Computed values

[r²SCAN] PS₃Sc₈Se₃ [R3̄m]: density of electronic states at εF = 0.46 per eV per atom
[r²SCAN] YMg4Al2 [Cmmm]: density of electronic states at εF = 0.36 per eV per atom
[r²SCAN] TiV2Cu [P4mm]: density of electronic states at εF = 0.96 per eV per atom
[r²SCAN] MgRu₃V₂ [P4/mmm]: density of electronic states at εF = 0.44 per eV per atom
[r²SCAN] Sr2Au15Sb2 [R-3m]: density of electronic states at εF = 0.30 per eV per atom
[r²SCAN] Ag₃MgZn₂ [P4/mmm]: density of electronic states at εF = 0.25 per eV per atom
[r²SCAN] CuGe₁₃PSi₁₇ [Pm]: density of electronic states at εF = 0.088 per eV per atom
[r²SCAN] Na₄P₄SiYb₂ [Cc]: density of electronic states at εF = 0.31 per eV per atom
[r²SCAN] Ba₂CuNi₃Si₂ [P3m1]: density of electronic states at εF = 0.61 per eV per atom
[r²SCAN] Hf₃Ru₂Zn [P4/mmm]: density of electronic states at εF = 0.14 per eV per atom
[r²SCAN] LaMg4Ir2 [P42/mnm]: density of electronic states at εF = 0.33 per eV per atom
[r²SCAN] CuPPd₅ [P4/mmm]: density of electronic states at εF = 0.42 per eV per atom
[r²SCAN] B₈Fe₂Ru₁₈Ti₉ [P4/mbm]: density of electronic states at εF = 0.28 per eV per atom
[r²SCAN+rVV10] tantalum trisulfide (TaS₃) [P2₁/m]: density of electronic states at εF = 0.23 per eV per atom
[r²SCAN] AlMgSc₂ [P4/mmm]: density of electronic states at εF = 0.58 per eV per atom
[r²SCAN] Ga₃RhV₁₂ [Pmmm]: density of electronic states at εF = 1.03 per eV per atom